Calculated properties

Compound & Symmetry & Theory & Remark & Result \\
\hline
Si3CSn2 & #119 & PET-OMAD-S (machine-learned potential) & - & cell volume V (Z = 2) 240.9 Å³ \\
La3Al4 & #71 & PET-MAD-S 1.6 (machine-learned potential) & doubtful: it relaxed to a cell whose proportions differ from the given one's by over 8% & cell volume V (Z = 2) 378.4 Å³; volume per atom 27.03 Å³ \\
scandium pyrosilicate (Sc2Si2O7) & #14 & DFT (r2SCAN) & - & cell volume V 251.8 Å³; number of formula units Z 2 \\
tantalum monoarsenide (TaAs) & #194 & DFT (r2SCAN) & - & cell volume V (Z = 8) 277.4 Å³; volume per atom 17.34 Å³ \\
PbRu2NbO6 & P4/mmm & MACE-MPA-0 (machine-learned potential) & - & cell volume V 121.2 Å³; number of atoms in the cell 10 \\
Ta5W4Ru & #123 & PET-OMat-S (machine-learned potential) & - & cell volume V (Z = 1) 168.7 Å³ \\
Ca3TiOS4 & #2 & DFT (r2SCAN) & - & cell volume V (36 atoms) 746.6 Å³; volume per atom 20.74 Å³ \\
Ca3Y3ScS8 & #166 & DFT (r2SCAN) & - & cell volume V (hexagonal axes) 1031 Å³; number of atoms in the cell 45; volume per atom 22.92 Å³ \\
KPtO6I & #149 & TM & - & cell volume V 139.3 Å³; number of formula units Z 1 \\
Ce5AmN6 & #12 & DFT (r2SCAN) & - & cell volume V 389.8 Å³; number of atoms in the cell 24 \\
CdZn6Se2Te5 & #160 & MACE-MPA-0 (machine-learned potential) & - & cell volume V (hexagonal axes) 1217 Å³; number of atoms in the cell 42; volume per atom 28.97 Å³ \\
C22H18Cu4I4N4S2 & #2 & r²SCAN+rVV10 & - & cell volume V (54 atoms) 693.9 Å³ \\